{"compound": "Ta2N", "space_group": "P-3m1, trigonal", "method": "r2SCAN meta-GGA", "net moment [μB per formula unit]": 0.00}
{"compound": "Sr2MnTeO6", "space_group": "Fm-3m", "method": "TASK", "remark": "not the ground state", "magnetic moment [μB/formula unit]": 5.0}
{"compound": "GaVSi7O18", "space_group": "P1, triclinic", "method": "r²SCAN+rVV10", "net moment [μB per formula unit]": 0.00}
{"compound": "CsNb2Cl7", "space_group": "P2/c", "method": "r²SCAN+rVV10", "total spin moment per formula unit [μB]": 0.00}
{"compound": "CoNi", "space_group": "R-3m, rhombohedral", "method": "r²SCAN+rVV10", "total spin moment per formula unit [μB]": 2.55}
{"compound": "HgZn3Si21P3", "space_group": "P-3m1, trigonal", "method": "r²SCAN+rVV10", "total magnetic moment [μB per formula unit]": 0.00}
{"compound": "Pb3CdO4", "space_group": "P-43n, cubic", "method": "r2SCAN meta-GGA", "total magnetic moment [μB/formula unit]": 0.00}
{"compound": "Ra2FePdO6", "space_group": "P2/c", "method": "r²SCAN+U", "magnetic moment per formula unit [μB]": 0.00}
{"compound": "Ru5ZnSn4", "space_group": "P4/mmm, tetragonal", "method": "r2SCAN meta-GGA", "magnetic moment per formula unit [μB]": 0.00}
{"compound": "CuNiF4", "space_group": "P-421m, tetragonal", "method": "r2SCAN meta-GGA", "magnetic moment per formula unit [μB]": 0.00}
{"compound": "LaRhIn", "space_group": "P-62m, hexagonal", "method": "r²SCANh", "total spin moment per formula unit [μB]": 0.00}
{"compound": "MnNiTi2O6", "space_group": "R3, rhombohedral", "method": "DFT (PBE)", "remark": "not the ground state", "total spin moment per formula unit [μB]": 6.83}
{"compound": "ScMg12", "space_group": "I4/mmm, tetragonal", "method": "r2SCAN meta-GGA", "total magnetic moment [μB per formula unit]": 0.00}
{"compound": "FeNiPdPt", "space_group": "Pmmm", "method": "r2SCAN meta-GGA", "net magnetic moment [μB per formula unit]": 5.06}
{"compound": "full-Heusler Pd2MnSn", "method": "B3LYP", "magnetic moment [μB per formula unit]": 4.62}
{"compound": "Bi4As3S", "space_group": "Pm, monoclinic", "method": "DFT (PBEsol)", "magnetic moment [μB/formula unit]": 0.00}